DFT results

Within r2SCAN, YPtAuGa2 (space group P4/nmm) is found to have a rigidity modulus of 28.7 GPa, an elastic modulus (E) of 79.9 GPa, a Poisson's ratio of 0.39, a density of 10.8 g/cm3, a hydrostatic bulk modulus of 124 GPa and a universal anisotropy of 0.25.
Within r2SCAN, AuZn6Ga2 (space group Immm) is found to have a principal component of the electric field gradient at the gallium site of 0.26 ×10²¹ V/m², an EFG asymmetry parameter η at the Ga site of 0.95, a magnitude of e²qQ/h at the Ga site of 1.09 MHz and a highest pure quadrupole resonance frequency of gallium of 0.621 MHz.